Computed values

DFT (r2SCAN) predicts that TiMoB2 [Amm2] has a magnetic moment of 0.00 μB per formula unit.
DFT (r2SCAN) gives NaMg2GaS4 [I-42m] a magnetic moment of 0.00 μB per formula unit.
r²SCAN+rVV10 gives Ca3SiO [Pnma] a magnetic moment of 0.00 μB per formula unit.
hybrid DFT (HSE06) predicts that KIn2TiCl6 [R3] (remark: another spin order may be lower) has a magnetic moment of 1.0 μB per formula unit.
DFT (r2SCAN) gives double perovskite Sr2GdNbO6 a magnetic moment of 7.0 μB per formula unit.
r²SCAN+SOC gives CsV2S2O [P4/mmm] a magnetic moment of 0.00 μB per formula unit.
r²SCAN+rVV10 gives Ni2ZnAs2 [R-3m] a magnetic moment of 0.00 μB per formula unit.
vdW-DF-cx predicts that wolframite-type MnWO4 (remark: in its own antiferromagnetic order) has a magnetic moment of 0.00 μB per formula unit.
DFT (r2SCAN) predicts that HfVZn4 [F-43m] has a magnetic moment of 2.79 μB per formula unit.
DFT (r2SCAN) predicts that CsLa5Al2N2 [P4/mmm] (remark: the magnetic order is undecided) has a magnetic moment of 0.38 μB per formula unit.
BLYP gives MnFe6 [C2/m] (remark: another spin order may be lower) a magnetic moment of 13.67 μB per formula unit.
r²SCAN+rVV10 gives Li3Ba3Sm2ScO9 [Pnma] (remark: 4f moments left out) a magnetic moment of 0.00 μB per formula unit.
DFT (PBEsol) predicts that V3O [C2/m] has a magnetic moment of 0.00 μB per formula unit.
DFT (r2SCAN) gives RuNi2Cu5 [C2/m] (remark: another spin order may be lower) a magnetic moment of 2.75 μB per formula unit.
DFT (r2SCAN) gives LaCuSi [P-6m2] a magnetic moment of 0.00 μB per formula unit.
DFT (PBEsol) gives Mg2OsRuO8 [P2] (remark: another spin order may be lower) a magnetic moment of 1.38 μB per formula unit.